Calculated properties

Task: estimate the SevenNet-0 (machine-learned potential) result for ZnCd2MgS4 (Pmmm).
Answer: volume of the conventional unit cell 153.9 Å³ and number of formula units Z 1

Task: estimate the PBE+SOC result for AgTa3 (Pm-3m).
Answer: volume of the conventional unit cell 71.95 Å³ and number of formula units Z 1

Task: estimate the HSE06 result for ilmenite-type sodium manganese trichloride.
Answer: unit cell volume (hexagonal axes, 30 atoms) 713.1 Å³ and volume per atom 23.77 Å³

Q: What does PBE give for D022 titanium trialuminide (I4/mmm)?
A: The cell volume is 127.3 Å³ and the number of formula units Z is 2.

Task: estimate the PBE+U result for FeLi2KO3 (Cmcm).
Answer: unit-cell volume (Z = 4) 350.6 Å³ and volume per atom 12.52 Å³

Q: What does r2SCAN+U give for Cs3NiO2(O2)2 (P-1)?
A: The unit cell volume (20 atoms) is 531.8 Å³.

Q: What does r2SCAN give for CuNpTe2 (P21/c)?
A: The unit cell volume (Z = 4) is 433.6 Å³.

Task: estimate the r2SCAN+U result for Na2CuNiF6 (P21/c).
Answer: unit-cell volume 229.4 Å³ and number of atoms in the cell 20

Q: What does RPBE give for CsCl-type AuCd?
A: The cell volume is 40.29 Å³, the number of formula units Z is 1 and the volume per atom is 20.14 Å³.

Q: What does TM give for IrSi2 (Cmce)?
A: The volume of the conventional unit cell is 348.6 Å³ and the number of atoms in the cell is 24.

Q: What does HSEsol give for N6H24Sb4S3O12F12 (P3)?
A: The cell volume V is 1883 Å³ and the number of formula units Z is 3.

Task: estimate the HSE06+D3 result for silicon(IV) sulfide (P4_2/nmc).
Answer: volume of the unit cell (Z = 8) 498.7 Å³

Q: What does PBE give for plumbous oxide (Pbcm)?
A: The conventional cell volume (8 atoms) is 179.4 Å³.

Task: estimate the PET-OMAD-S (machine-learned potential) result for Cd2SnSe3 (I4/mmm).
Answer: unit-cell volume (12 atoms) 282.7 Å³

Q: What does r2SCAN give for Pt4Sb (Imma)?
A: The unit cell volume is 336.2 Å³ and the number of formula units Z is 4.

Q: What does r2SCAN+rVV10 give for Sn2Ir2Sc (Pmmn)?
A: The unit-cell volume is 191.1 Å³ and the number of atoms in the cell is 10.